First-principles data

Lu2O5Si (space group No. 14), N-on-O substitution (N_O), crystallographic site 4e at (0.29, 0.06, 0.3), synthesis conditions most favoring the defect
functional: r2SCAN with HSE06 band edges
formation energy E_f of the defect with charge +1 for a Fermi level at the top of the valence band: 1.15 eV
formation energy E_f of the defect with charge 0 for a Fermi level at the top of the valence band: 2.48 eV
formation energy E_f of the defect with charge -1 for a Fermi level at the top of the valence band: 4.77 eV

As2Ca2Mg2O (space group No. 139), calculated at 600 K
functional: r2SCAN
lattice thermal conductivity (κ_l) along [100]: 4.3 W/m-K
phonon thermal conductivity along b: 4.3 W/m-K
lattice thermal conductivity κ_l in the c direction: 2.3 W/m-K

Ni2Al2Se5 (nickel aluminum selenide) (space group No. 164)
functional: r2SCAN+rVV10
E_f: -0.69 eV per atom

MnHfSe4 (manganese hafnium selenide) (space group No. 10), calculated at 600 K
functional: r2SCAN+rVV10
50% thermal conductivity accumulation frequency at 100 nm grain size: 45 cm⁻¹
90% thermal conductivity accumulation frequency at 100 nm grain size: 109 cm⁻¹

HNaO4S (space group No. 14)
functional: r2SCAN
H–O nearest-neighbor distance: 1.00 Å
S–O nearest-neighbor distance: 1.45 Å
Na–O nearest-neighbor distance: 2.35 Å

Ti5Si3C (space group P63/mcm)
functional: r2SCAN
plasma energy ħω_p: 3.2 eV
root-mean-square Fermi velocity: 0.31 ×10⁶ m/s
DOS at E_F summed over both spin channels: 0.55 per eV per atom
electron-phonon coupling parameter λ_ep: 0.61
electron-phonon coupling parameter for transport: 0.58
median phonon energy weighted by α_tr²F(ω)/ω: 20 meV

Ti2GeSeS4 (space group P21/m), (101) surface
functional: r2SCAN
work function φ: 5.12 eV

V3O4F2 (space group P21)
functional: r2SCAN+U
volume scaling exponent of the magnetic moment: 0.05
K: 173 GPa

K3Sm3NpS8 (potassium samarium neptunium sulfide) (space group No. 166)
functional: HSE06
remark: 4f levels left out
theoretical bandgap energy: 3.00 eV

zinc-blende InP (space group F-43m), Ta on In's site
functional: DD-RSH-CAM
zero-phonon transition energy for electron capture by the q = +2 defect: 0.87 eV
d_FC (electron capture, initial charge state +2): 0.14 eV
avg. phonon energy (e⁻ capture at q = +2): 37 meV
Huang–Rhys factor (lower bound) for electron capture in the +2 charge state: 3.8
classical barrier for nonradiative electron capture in the +2 charge state: 0.95 eV
vertical emission energy for radiative electron capture by the +2 state: 0.73 eV

CaLaON (space group Pbcm)
functional: r2SCAN
m_h* along c: 0.32 m_e
m_h* along b: 7.5 m_e

α-quartz SiO2 (space group P3221), Mg on Si's site next to Mg on Si's site
functional: HSE06
remark: Mg_Si–Mg_Si can rearrange into a lower defect; the host may rearrange around Mg_Si(0)
binding energy of the complex for (Mg_Si-Mg_Si)^0 from Mg_Si^0 + Mg_Si^0 (energy cost of separating the pair): 4.12 eV
binding energy of the complex for (Mg_Si-Mg_Si)^-1 from Mg_Si^-1 + Mg_Si^0 (energy cost of separating the pair): 3.23 eV

PbMn2Br6 (lead manganese bromide) (space group No. 12)
functional: r2SCAN+U+rVV10
net spin moment: 0.00 Bohr magnetons per atom

Mg-Hf-Ni-Ir compound MgHfNiIr (space group No. 216)
functional: r2SCAN
average Bader volume of Mg: 5.1 Å3
average Bader volume of Hf: 13.0 Å3
average Bader volume of Ni: 16.8 Å3
average Bader volume of Ir: 27.1 Å3

non-crystalline Hf13.4Ti9.9Ta8.6O68.1
functional: r2SCAN+rVV10
remark: a learned potential made the glass
specific heat capacity in the harmonic approximation at 500 K: 0.400 J/(g K)
specific heat capacity in the harmonic approximation at 600 K: 0.415 J/(g K)

BrClRb (space group No. 139)
functional: r2SCAN+rVV10
electron density-of-states effective mass: 2.3 m_e
N_c at 300 K: 8.7e+19 cm^-3
splitting between the lowest and second-lowest conduction bands: 2.35 eV
effective mass of holes: 2.4 m_e
effective hole mass for density of states calculations: 11 m_e
effective density of states at the valence band edge at 300 K: 8.9e+20 cm^-3